First-principles data

* K3BAs2 [C2/c]: r²SCAN+rVV10 magnetic moment 0.00 μB per formula unit
* orthorhombic PbCd<sub>2</sub>O<sub>4</sub> [Pbam]: r2SCAN magnetic moment 0.00 μB per formula unit
* rhombohedral LiSbS<sub>2</sub> [R-3m]: rev-vdW-DF2 magnetic moment 0.00 μB per formula unit
* tetragonal Hf<sub>2</sub>IrCuGe<sub>2</sub> [I-42d]: HSE06 magnetic moment 0.00 μB per formula unit
* triclinic AgB<sub>3</sub>S<sub>5</sub> [P1]: r²SCANh magnetic moment 0.00 μB per formula unit
* trigonal Nb<sub>2</sub>Co<sub>8</sub>NiTi [P3m1]: r2SCAN (remark: doubtful; another spin order may be lower) magnetic moment 10.75 μB per formula unit
* ErPd3Zn2 [P-3m1]: r2SCAN (remark: 4f moments left out) magnetic moment 0.00 μB per formula unit
* monoclinic lithium orthoborate [Cc]: r2SCAN magnetic moment 0.00 μB per formula unit
* K3Ca2US6 [No. 12]: r²SCAN+rVV10 magnetic moment 1.00 μB per formula unit
* orthorhombic Ti<sub>3</sub>W<sub>4</sub>B<sub>8</sub> [Immm]: r2SCAN magnetic moment 0.00 μB per formula unit
* monoclinic Na<sub>2</sub>Ni<sub>3</sub>O<sub>5</sub> [C2/m]: r²SCAN+U+rVV10 (remark: the magnetic order is undecided) magnetic moment 4.0 μB per formula unit
* monoclinic BiInF<sub>8</sub> [C2/m]: HSE06+D3 magnetic moment 0.00 μB per formula unit
* rhombohedral CdMn<sub>2</sub>SnO<sub>6</sub> [R3]: PBEsol+U magnetic moment 8.0 μB per formula unit
* monoclinic BaSnS<sub>2</sub> [P2<sub>1</sub>/c]: r2SCAN magnetic moment 0.00 μB per formula unit
* orthorhombic V<sub>3</sub>Sb<sub>4</sub> [Fmmm]: r²SCAN+rVV10 magnetic moment 0.00 μB per formula unit
* rhombohedral Nb<sub>6</sub>Fe<sub>7</sub> [R-3m]: HSE06 (remark: other calculations of this phase find no net moment) magnetic moment 16.19 μB per formula unit
* NaBiTi2O6 [Cmc21]: r²SCAN+rVV10 magnetic moment 0.00 μB per formula unit
* AuCrS2 [No. 166]: r²SCAN+rVV10 magnetic moment 0.00 μB per formula unit
* tetragonal calcium chloride [P4<sub>2</sub>/nmc]: r²SCAN+rVV10 magnetic moment 0.00 μB per formula unit
* cubic NaScS<sub>2</sub> [Fd-3m]: r2SCAN magnetic moment 0.00 μB per formula unit
* rhombohedral tricalcium tungstate [R-3]: r²SCAN+rVV10 magnetic moment 0.00 μB per formula unit
* orthorhombic FeCoB<sub>2</sub> [Imma]: PBEsol (remark: another spin order may be lower) magnetic moment 1.28 μB per formula unit
* trigonal CuZn<sub>4</sub>PS<sub>3</sub> [P3m1]: r2SCAN magnetic moment 0.00 μB per formula unit
* cubic Th<sub>6</sub>Mn<sub>23</sub> [Fm-3m]: r2SCAN magnetic moment 29.62 μB per formula unit